DFT results

film of PbO(100) (Pbcm) on SnNb2O6(100) (C2/c) by r²SCAN+rVV10 with HSE06 band edges => valence offset (film less substrate) -0.126 eV, conduction offset (film less substrate) 0.293 eV
CaHf7O15 in P1 by r2SCAN meta-GGA => theoretical least direct gap with spin-orbit coupling 4.74 eV
W2Ru6B in Fm-3m, no. 225 by r2SCAN meta-GGA => shear modulus 180 GPa, Young's modulus 455 GPa, Poisson ratio 0.26, density 13.6 g/cm³, hydrostatic bulk modulus 322 GPa, universal anisotropy index 0.08
ordered BiSBr0.5Cl0.5 in Pmm2, no. 25 by r²SCAN+rVV10 => field gradient Vzz (Br) -20.5 ×10²¹ V/m², field gradient's asymmetry (Br) 0.14, quadrupole coupling size (Br) 153 MHz, highest NQR line (Br) 76.9 MHz, field gradient Vzz (Cl) -8.61 ×10²¹ V/m², field gradient's asymmetry (Cl) 0.23
HfFeSi in Pnma, no. 62 by r2SCAN meta-GGA => plasma frequency 1.43 eV, rms Fermi velocity 2.46 ×10⁵ m/s, resistivity times mean free path 64.3 ×10⁻¹⁶ Ω m², lowest plasma frequency 1.33 eV, highest plasma frequency 1.59 eV, resistivity times mean free path along best axis 53.7 ×10⁻¹⁶ Ω m²
Ta5Ge3C in P63/mcm, no. 193 by r2SCAN meta-GGA => electrons per atom (filled shells, C 2p) 3.3, band centre from the Fermi level (filled shells, C 2p) -4.81 eV
In2(C2O4)(SeO3)2·4H2O in P-1, no. 2, p-type carriers by HSE06 with spin–orbit coupling => highest power factor over relaxation time (300 K) 8.1 ×10¹⁰ W/(m K² s), highest power factor over relaxation time (600 K) 14 ×10¹⁰ W/(m K² s), highest power factor over relaxation time (900 K) 16 ×10¹⁰ W/(m K² s)
KAm(NH2)4 in C2/c, no. 15 by r2SCAN meta-GGA => nearest neighbours (N–H) 1.02 Å, nearest neighbours (Am–N) 2.42 Å, nearest neighbours (K–N) 2.87 Å
PtAuBi6 in R-3, no. 148 by r²SCAN+rVV10 => states at Fermi level with spin-orbit coupling 0.63 per eV per atom
Cs2NiRhS4 in P2/m, no. 10, (1+1) SL by WC => theoretical band gap 0.00 eV
ZrV4W in F-43m, no. 216, under 3 GPa pressure by OFR2 => density of states within about 0.2 eV of the Fermi level 1.436 states/eV per atom
half-Heusler ZrIrAs in F-43m by r2SCAN meta-GGA => volume 19.1 Å³/atom